Computed values

With r²SCAN, we obtain for Cu3SSe3Ta [R3m, No. 160] a cell volume (hexagonal axes) of 533.3 Å³, a number of atoms in the cell of 24 and a volume per atom of 22.22 Å³. With GGA-PBE, we obtain for C2SiTi [R3m, No. 160] a cell volume (hexagonal axes, Z = 3) of 142.1 Å³. Calculations on Mg2SrZn2 [I4/mmm, No. 139] with HSE yield a cell volume (10 atoms) of 248.3 Å³ and a volume per atom of 24.83 Å³. Calculations on BaHgZn2 [R3m, No. 160] with r2SCAN+SOC yield a cell volume (hexagonal axes) of 316.3 Å³ and a number of atoms in the cell of 12. With GGA-PBE, we obtain for delafossite AgScO2 [R-3m] a cell volume (hexagonal axes, 12 atoms) of 169.3 Å³. With SevenNet-l3i5 (machine-learned potential), we obtain for CuK2Sb [Cmcm, No. 63] a cell volume (16 atoms) of 531.3 Å³ and a volume per atom of 33.21 Å³. Calculations on Hf4LaO12Ta [Imm2, No. 44] with GGA-PBE yield a cell volume (Z = 2) of 542.9 Å³. Calculations on FRb [P63/mmc, No. 194] with LDA yield a cell volume of 96.38 Å³ and a number of formula units Z of 2.